DFT results

crystal & space group & method & vibrational entropy at 50 K [J/(mol K)] & vibrational entropy at 100 K [J/(mol K)] & vibrational entropy at 200 K [J/(mol K)] & vibrational entropy at 298 K [J/(mol K)] & vibrational entropy at 600 K [J/(mol K)] & vibrational entropy at 1000 K [J/(mol K)] \\
\hline
orthorhombic HfLa2O5 & Pnma & DFT (r2SCAN) & 20.0 & 59.2 & 135.2 & 196.0 & 321.6 & 420.0 \\
orthorhombic Bi2MgSrBa & Cmc21 & r²SCAN+rVV10 & 48.0 & 108.0 & 185.0 & 233.0 & 318.5 & 382.0 \\
Na2UO2Se2 & C2/m & DFT (r2SCAN) & 35.0 & 93.8 & 182.7 & 242.9 & 357.7 & 445.2 \\
tetragonal Cu2ErGe2 & I4/mmm & DFT (r2SCAN) & 21.5 & 66.0 & 135.5 & 181.5 & 266.0 & 329.5 \\
orthorhombic GaInSr2O5 & Cmc21 & DFT (r2SCAN) & 13.5 & 53.1 & 136.8 & 204.3 & 344.7 & 455.4 \\
orthorhombic Rb2S5 (dirubidium pentasulfide) & P212121 & r²SCAN+rVV10 & 49.0 & 114.8 & 205.8 & 267.4 & 382.9 & 471.1 \\
orthorhombic NbAgCs2Se4 & Fddd & r²SCAN+rVV10 & 85.6 & 176.8 & 295.2 & 369.6 & 506.4 & 608.0 \\
monoclinic AlCu & C2/m & DFT (r2SCAN) & 3.8 & 16.0 & 39.8 & 57.0 & 90.2 & 115.2 \\